Computed values

Formula	Symmetry	Case	Functional	Remark	Result
γ-Si₃N₄	-	+2.4% uniaxial strain along [001], other dimensions held	MS0	-	strain energy Es 7.719 meV per atom; uniaxial tensile stress (negative in compression) 12.67 GPa
AlBN₂	R3m	+1.6% uniaxial strain along [0001]	LDA	-	strain energy Es 4.200 meV per atom; uniaxial tensile stress (negative in compression) 10.44 GPa
NbWTe4	-	sheet, +2% uniaxial strain in its plane, at right angles to a shortest lattice vector	PET-OMAD-S (machine-learned potential)	-	strain energy Es 2.675 meV per atom; uniaxial stress (tension positive) 1.157 N/m
Sr₃Ga₃Ge₂TaO₁₄	P321	+2% biaxial strain in the (0001) plane	r2SCAN+D3(BJ)	-	strain energy Es 5.348 meV per atom; average in-plane normal stress (+ tensile, − compressive) 3.094 GPa
L10 FePt	P4/mmm	+3% uniaxial strain along [100]	HSE06	doubtful	strain energy Es 8.472 meV per atom
NiAs-type MgSe	P6₃/mmc	+0.75% biaxial strain in the (0001) plane	r2SCAN	-	strain energy Es 1.093 meV per atom; average in-plane normal stress (+ tensile, − compressive) 1.166 GPa
PtNi7	P-6m2	+1.2% biaxial strain in the (0001) plane	PBEsol	doubtful	strain energy Es 4.240 meV per atom
CdAl₄As₄S	R3m	+1% biaxial strain in the (10-10) plane	PBEsol	-	strain energy Es 1.895 meV per atom; average in-plane normal stress (+ tensile, − compressive) 1.302 GPa